Computed values

Formula	Symmetry	Case	Method	Remark	Result
orthorhombic palladium monosilicide	-	-3.6% biaxial strain parallel to (100), zero out-of-plane strain	PET-OMat-S (machine-learned potential)	-	strain energy E_s 43.60 meV/atom; direction-averaged in-plane stress σ_ip (positive for tension) -14.14 GPa
Li2PbGeS4	I-42m	+2.4% uniaxial strain along [001], other dimensions held	r²SCAN	-	strain energy E_s 1.799 meV/atom; uniaxial tensile stress (negative in compression) 1.104 GPa
L12 Pd3Sn	Pm-3m	+2.4% biaxial strain in the (001) plane	vdW-DF2	-	strain energy E_s 7.399 meV/atom; direction-averaged in-plane stress σ_ip (positive for tension) 2.714 GPa
Ag₂GeS₃	Cc	+1% biaxial strain parallel to (010), zero out-of-plane strain	PBEsol	-	strain energy E_s 1.713 meV/atom; direction-averaged in-plane stress σ_ip (positive for tension) 1.253 GPa
Ga7P5Sb2	R3m	-1.5% biaxial strain in the (10-10) plane	PBEsol	-	strain energy E_s 4.462 meV/atom; direction-averaged in-plane stress σ_ip (positive for tension) -2.177 GPa
Sr₂GaP₂O₈F₂	P2₁/c	under biaxial strain of +1.5% in the (001) plane	r²SCAN	-	strain energy E_s 2.644 meV/atom; direction-averaged in-plane stress σ_ip (positive for tension) 2.159 GPa
lithium arsenate	P4̄3n	under biaxial strain of +1.5% in the (001) plane	PET-OMAD-S (machine-learned potential)	-	strain energy E_s 1.896 meV/atom; direction-averaged in-plane stress σ_ip (positive for tension) 1.911 GPa
bixbyite In2O3	Ia-3	+2.4% biaxial strain in the (001) plane, other dimensions held	PBEsol	doubtful: two programs disagree under PBEsol	strain energy E_s 15.94 meV/atom
Sc5Co4Pd	P4/mmm	-3% biaxial strain in the (001) plane	N12	doubtful	strain energy E_s 19.57 meV/atom
Sr₄Li₃AgTe₄F₄	I4̄2m	uniaxial [110] strain of -3%	MACE-MPA-0 (machine-learned potential)	-	strain energy E_s 4.629 meV/atom; uniaxial tensile stress (negative in compression) -2.183 GPa
B20 CoSi	P213	-1.5% uniaxial strain along [111]	MACE-MPA-0 (machine-learned potential)	-	strain energy E_s 2.724 meV/atom; uniaxial tensile stress (negative in compression) -5.464 GPa
CdZnSSe	P6₃mc	under biaxial strain of -1% in the (101̄0) plane	PBEsol	-	strain energy E_s 1.575 meV/atom; direction-averaged in-plane stress σ_ip (positive for tension) -0.988 GPa
LaYMo2N6	Amm2	-1.5% biaxial strain in the (010) plane	PBEsol	-	strain energy E_s 4.113 meV/atom; direction-averaged in-plane stress σ_ip (positive for tension) -3.120 GPa
hcp ruthenium	P6₃/mmc	uniaxial strain ∥ [0001]: +3%, transverse dimensions constant	EAM (force field)	-	strain energy E_s 15.82 meV/atom; uniaxial tensile stress (negative in compression) 12.07 GPa
Mg₄SSe₃	Pm3̄m	uniaxial [110] strain of +0.8%	PET-OMAD-S (machine-learned potential)	-	strain energy E_s 0.399 meV/atom; uniaxial tensile stress (negative in compression) 0.830 GPa
rhombohedral tricalcium silicate	R3m	uniaxial [0001] strain of -0.5%	rigid-ion Morse (force field)	-	strain energy E_s 0.138 meV/atom; uniaxial tensile stress (negative in compression) -0.630 GPa